Simulation summary

AlAsGa3P3 [Pmm2]; GGA-PBEsol; unit cell volume: 166.4 Å³; number of atoms in the cell: 8
CuGaPt2 [P4/mmm]; r2SCAN meta-GGA; unit-cell volume (4 atoms): 55.92 Å³
MgSi8Sr3 [R32]; r2SCAN meta-GGA; unit cell volume (hexagonal axes, Z = 3): 804.5 Å³
tetragonal lanthanum oxyfluoride; LAK; conventional cell volume (6 atoms): 97.52 Å³
ZrNi2Cu [I4/mmm]; r2SCAN meta-GGA; volume of the unit cell (8 atoms): 106.2 Å³; volume per atom: 13.28 Å³
ScCo3C [Pm-3m]; GGA-PBEsol; cell volume: 53.20 Å³; number of atoms in the cell: 5
Co6GaInN2 [P4/mmm]; GGA-PBEsol; unit cell volume: 104.6 Å³; number of formula units Z: 1
Rb2TeO3 (rubidium tellurite) [P321]; PET-OMAD-S (machine-learned potential); cell volume (12 atoms): 276.5 Å³